Computed values

CuNb3O8 (space group P21/c)
functional: r2SCAN + spin-orbit coupling
remark: The undoped crystal's own electrons and holes change the coefficient by 10 μV/K or more up to 10¹⁹ per cm³ at 600 K and up to 10²⁰ at 900 K, and the second set's often at heavier doping and lower temperature too. Those values, of which some even have their sign reversed, hang on the gap, and on giving electrons and holes the same relaxation time. r2SCAN usually makes a gap too narrow. HSE06 gives these bands a gap of 1.76 eV; The holes are so heavy that they may hop rather than move in bands, which the calculation assumes
intrinsic carrier density at 600 K: 5.9e+17 per cm³
intrinsic carrier density at 900 K: 1.6e+19 per cm³

GaSe2 (space group P1)
functional: r2SCAN + spin-orbit coupling
remark: The undoped crystal's own electrons and holes change the coefficient by 10 μV/K or more up to 10¹⁸ per cm³ at 900 K, and the second set's often at heavier doping and lower temperature too. Those values hang on the gap, and on giving electrons and holes the same relaxation time. r2SCAN usually makes a gap too narrow. HSE06 gives these bands a gap of 1.57 eV
intrinsic carrier density at 600 K: 4.9e+15 per cm³
intrinsic carrier density at 900 K: 3e+17 per cm³